Simulation summary

Crystal & Symmetry & Theory & RPA cohesive energy [eV atom⁻¹] & Formation energy from exact exchange plus RPA correlation (EXX+RPA) [eV atom⁻¹] \\
\hline
PtAu$_2$ & P$\bar{3}$m1 & the RPA on formation and cohesion (on r2SCAN's orbitals) & 4.01 & 0.038 \\
BiScTe$_3$ & R3m & the RPA on formation and cohesion (on r2SCAN's orbitals) & 3.43 & -0.805 \\